{"formula": "La7P12Pd17", "sg": "C2/m, monoclinic", "xc": "r2SCAN", "mean Bader charge (La) [e]": 1.64, "mean Bader charge (Pd) [e]": -0.27, "mean Bader charge (P) [e]": -0.58}
{"formula": "K2AuTaSe4", "sg": "Fddd", "xc": "r2SCAN+rVV10", "mean Bader charge (K) [e]": 0.83, "mean Bader charge (Au) [e]": -0.14, "mean Bader charge (Ta) [e]": 1.76, "mean Bader charge (Se) [e]": -0.82}
{"formula": "Al7Ca2Zn", "sg": "P-4m2, tetragonal", "xc": "r2SCAN", "mean Bader charge (Ca) [e]": 1.37, "mean Bader charge (Zn) [e]": -0.82, "mean Bader charge (Al) [e]": -0.27}
{"formula": "YRh2Bi2", "sg": "Pmmn", "xc": "r2SCAN", "mean Bader charge (Y) [e]": 1.66, "mean Bader charge (Rh) [e]": -0.88, "mean Bader charge (Bi) [e]": 0.06}
{"formula": "Ca3NP", "sg": "Pm-3m, cubic", "xc": "r2SCAN", "mean Bader charge (Ca) [e]": 1.40, "mean Bader charge (P) [e]": -2.15, "mean Bader charge (N) [e]": -2.05}
{"formula": "CaF6LiPd", "sg": "P4_2nm, tetragonal", "xc": "r2SCAN", "mean Bader charge (Li) [e]": 0.93, "mean Bader charge (Ca) [e]": 1.69, "mean Bader charge (Pd) [e]": 1.63, "mean Bader charge (F) [e]": -0.71}
{"formula": "C4H9CaCl2N3O11", "sg": "P-1, triclinic", "xc": "r2SCAN+rVV10", "mean Bader charge (Ca) [e]": 1.68, "mean Bader charge (C) [e]": 0.90, "mean Bader charge (O) [e]": -1.11, "mean Bader charge (N) [e]": -1.33, "mean Bader charge (H) [e]": 0.48, "mean Bader charge (Cl) [e]": 3.32}
{"formula": "Sr2TmRuO6", "sg": "P21/c", "xc": "r2SCAN", "mean Bader charge (Sr) [e]": 1.62, "mean Bader charge (Tm) [e]": 2.15, "mean Bader charge (Ru) [e]": 2.15, "mean Bader charge (O) [e]": -1.26}
{"formula": "Fe3Ir12Ru", "sg": "P4/mmm, tetragonal", "xc": "r2SCAN", "mean Bader charge (Fe) [e]": 0.91, "mean Bader charge (Ru) [e]": 0.42, "mean Bader charge (Ir) [e]": -0.26}
{"formula": "C2Nb4Si", "sg": "Cmcm, orthorhombic", "xc": "r2SCAN", "mean Bader charge (Nb) [e]": 1.25, "mean Bader charge (Si) [e]": -1.28, "mean Bader charge (C) [e]": -1.86}
{"formula": "Cu3Ga2MnSe6", "sg": "Fdd2, orthorhombic", "xc": "r2SCAN", "mean Bader charge (Cu) [e]": 0.46, "mean Bader charge (Mn) [e]": 1.11, "mean Bader charge (Ga) [e]": 1.06, "mean Bader charge (Se) [e]": -0.77}
{"formula": "Li2PbSiSe2S2", "sg": "C2", "xc": "r2SCAN", "mean Bader charge (Li) [e]": 0.89, "mean Bader charge (Pb) [e]": 1.09, "mean Bader charge (Si) [e]": 2.49, "mean Bader charge (Se) [e]": -1.27, "mean Bader charge (S) [e]": -1.41}